the Mg-Ti-Mo compound MgTi2Mo in P4/mmm was studied in vdW-DF3-opt2, where its cell volume per atom equals 17 Å³ per atom.

CoSbTe in Pmn2_1 was studied in r²SCAN, where its second-order elastic constant C11 equals 177 GPa, its second-order elastic constant C12 equals 74.8 GPa, its second-order elastic constant C13 equals 35.0 GPa, its second-order elastic constant C22 equals 173 GPa, its second-order elastic constant C23 equals 51.7 GPa and its second-order elastic constant C33 equals 229 GPa.